Computed values

1. orthorhombic lithium metagermanate (No. 36): r²SCAN, harmonic highest Γ-point phonon frequency including LO-TO splitting 903 cm-1
2. beta-Bi2Mo2O9: PBE highest Γ-point phonon frequency including LO-TO splitting 901 cm-1